Computed values

Within r2SCAN meta-GGA, Ga4AlP3Sb2 (Cm) is found to have a conventional cell volume of 468.3 Å³ and a number of formula units Z of 2.
Within SevenNet-l3i5 (machine-learned potential), Zn4NiMnGa2 (P4/mmm) (remark: not the ground state) is found to have a volume of the unit cell of 114.9 Å³, a number of formula units Z of 1 and a volume per atom of 14.36 Å³.
orthorhombic perovskite BaPbO3 was studied in SevenNet-0 (machine-learned potential), where its cell volume V (20 atoms) equals 330.4 Å³.
Within vdW-DF-cx, zircon-type ErVO4 is found to have a unit cell volume (Z = 4) of 310.6 Å³.
Within SCAN, Ba3MgO (Pm-3m) is found to have a conventional cell volume of 173.2 Å³ and a number of formula units Z of 1.
Na3GaSiO5 (Pna21) was studied in r2SCAN meta-GGA, where its unit cell volume equals 516.4 Å³ and its number of atoms in the cell equals 40.
Hf2ZrSiO8 (R3m) was studied in DFT (PBEsol), where its volume of the unit cell (hexagonal axes, 36 atoms) equals 359.1 Å³.
Within PET-OMat-S (machine-learned potential), Al3AsS3 (R3m) is found to have a conventional cell volume (hexagonal axes) of 444.4 Å³ and a number of formula units Z of 3.
CoMn3O8 (R-3m) was studied in r²SCAN+U+rVV10, where its cell volume (hexagonal axes) equals 371.9 Å³ and its number of atoms in the cell equals 36.
Within r2SCAN meta-GGA, YScSe2 (R-3m) is found to have a unit cell volume (hexagonal axes, Z = 3) of 265.1 Å³ and a volume per atom of 22.09 Å³.
Within DFT (PBE), BeSO4 (F-43m) is found to have a volume of the unit cell of 363.1 Å³ and a number of formula units Z of 4.
MgTe (Fm-3m) was studied in DFT (PBEsol), where its volume of the conventional unit cell (Z = 4) equals 206.0 Å³.
CaInBi2 (C2/m) was studied in DFT (PBEsol), where its volume of the conventional unit cell equals 227.1 Å³ and its number of formula units Z equals 2.
NdNiSi3 (I4mm) was studied in HSE06 hybrid DFT, where its cell volume equals 163.0 Å³, its number of formula units Z equals 2 and its volume per atom equals 16.30 Å³.
CoCu2Ga2 (I4/mmm) was studied in r2SCAN meta-GGA, where its unit cell volume (10 atoms) equals 121.5 Å³.
Within r2SCAN meta-GGA, Ti4Ru2RhPb2 (I4/mmm) is found to have a unit cell volume of 324.7 Å³, a number of formula units Z of 2 and a volume per atom of 18.04 Å³.
Within PET-MAD-S 1.6+D3(BJ) (machine-learned potential), TaNbO5 (I4mm) is found to have a unit cell volume of 261.5 Å³, a number of atoms in the cell of 14 and a volume per atom of 18.68 Å³.
Y3RuAu2 (P4/mmm) was studied in HSE06 hybrid DFT, where its cell volume equals 131.3 Å³ and its number of atoms in the cell equals 6.
D022 HfAl3 (I4/mmm) was studied in r²SCAN+rVV10, where its unit-cell volume (Z = 2) equals 135.4 Å³.
Within HSE06+D3, KMgH3 (Pm-3m) is found to have a unit cell volume (5 atoms) of 59.80 Å³ and a volume per atom of 11.96 Å³.
Within SCAN, cubic perovskite PbSnO3 (Pm-3m) is found to have a conventional cell volume of 66.99 Å³, a number of formula units Z of 1 and a volume per atom of 13.40 Å³.
Within SevenNet-l3i5 (machine-learned potential), SnTi3O8 (P3m1) is found to have a cell volume of 311.1 Å³, a number of formula units Z of 1 and a volume per atom of 25.93 Å³.
Within DFT (PBE), Ba2GaTaO6 (Fm-3m) is found to have a unit cell volume of 538.0 Å³, a number of formula units Z of 4 and a volume per atom of 13.45 Å³.
Within r2SCAN meta-GGA, CeNi2Si2 (I4/mmm) is found to have a unit cell volume of 153.7 Å³, a number of atoms in the cell of 10 and a volume per atom of 15.37 Å³.